Crystal	Symmetry	Theory	rms vibrational amplitude of barium along a single axis at T = 298 K [Å]	rms vibrational amplitude of iridium along a single axis at T = 298 K [Å]	rms vibrational amplitude of phosphorus along a single axis at T = 298 K [Å]
Ba1 Ir2 P2	I4/mmm	DFT-r2SCAN	0.101	0.072	0.077